First-principles data

We ran PBEsol+DMFT on the (110) surface of Ag2V2TiS6 [C2/m] (9.5 Å film) and found that its electronic heat capacity coefficient is 20.31 mJ/(mol K²).
We ran PBEsol+DMFT on Mo5Ni6Al [Immm] and found that its electronic heat capacity coefficient is 35.48 mJ/(mol K²).
We ran PBEsol+DMFT on MoW2B2 [P4/mbm] and found that its electronic heat capacity coefficient is 4.870 mJ/(mol K²).
We ran PBEsol+DMFT on Al2Co2Ti [R3m] and found that its electronic heat capacity coefficient is 24.450 mJ/(mol K²).
We ran PBEsol+DMFT on Ti2Co3Al [P4/mmm] (-0.75% biaxial strain in the (001) plane) and found that its electronic heat capacity coefficient is 28.284 mJ/(mol K²).
We ran PBEsol+DMFT on Mn3Nb2Ti [P4/mmm] and found that its electronic heat capacity coefficient is 20.814 mJ/(mol K²).
When Fe3AlGe [R-3m] is calculated with PBEsol+DMFT, the electronic heat capacity coefficient is 65.50 mJ/(mol K²).
We ran PBEsol+DMFT on RhNiCoSe4 [Cm] and found that its electronic heat capacity coefficient is 15.421 mJ/(mol K²).
When W3Nb4 [R-3m] is calculated with PBEsol+DMFT, the electronic heat capacity coefficient is 14.490 mJ/(mol K²).
We ran PBEsol+DMFT on palladium monosilicide (PdSi) [Pm-3m] and found that its electronic heat capacity coefficient is 1.672 mJ/(mol K²).
In the lab, unstrained MoC (phase not stated) shows a Sommerfeld coefficient of 4.4 mJ/(mol K²) (nearly stoichiometric, composition closest to 1:1). When WC-type molybdenum monocarbide (MoC) (-2% isotropic strain within the (0001) plane) is calculated with PBEsol+DMFT, the electronic heat capacity coefficient is 0.982 mJ/(mol K²).
When a (110) film of barium vanadium sulfide (BaVS3) (thickness ~11 Å, O replacing the outermost S atoms) is calculated with PBEsol+DMFT, the electronic heat capacity coefficient is 24.090 mJ/(mol K²).
We ran PBEsol+DMFT on PtVSe2Te2 [P3m1] and found that its electronic heat capacity coefficient is 72.72 mJ/(mol K²).
As measured, unstrained NbO (ordered defect NaCl, Pm-3m) has a Sommerfeld coefficient of 2.48 mJ/(mol K²). We ran PBEsol+DMFT on niobium monoxide (NbO) [Pm-3m] (applied [001]–[110] shear of +6.75%) and found that its electronic heat capacity coefficient is 2.892 mJ/(mol K²).
When Mo3VS7Te [P3m1] is calculated with PBEsol+DMFT, the electronic heat capacity coefficient is 12.44 mJ/(mol K²).
We ran PBEsol+DMFT on NiSbSn [R-3m] (-1.5% biaxial strain in the (0001) plane) and found that its electronic heat capacity coefficient is 4.395 mJ/(mol K²).
We ran PBEsol+DMFT on Ti3Te2Se [R32] (on the lattice of Zr3Te2Se) and found that its electronic heat capacity coefficient is 4.290 mJ/(mol K²).
We ran PBEsol+DMFT on PtNi8 [I4/mmm] and found that its electronic heat capacity coefficient is 169.74 mJ/(mol K²).
We ran PBEsol+DMFT on Al3CoTa2 [R-3m] and found that its electronic heat capacity coefficient is 13.926 mJ/(mol K²).
When VSbRh6 [P4/mmm] is calculated with PBEsol+DMFT, the electronic heat capacity coefficient is 16.448 mJ/(mol K²).
When distrontium cuprate (Sr2CuO3) [Immm] (+2% isotropic strain within the (010) plane) is calculated with PBEsol+DMFT, the electronic heat capacity coefficient is 3.090 mJ/(mol K²).
We ran PBEsol+DMFT on IrRu [Pmma] and found that its electronic heat capacity coefficient is 4.512 mJ/(mol K²).
When VCoS3 [P2_1/m] is calculated with PBEsol+DMFT, the electronic heat capacity coefficient is 7.695 mJ/(mol K²).
We ran PBEsol+DMFT on a (001) film of Sc2TaNbGe2 (about 15 Å thick) and found that its electronic heat capacity coefficient is 19.758 mJ/(mol K²).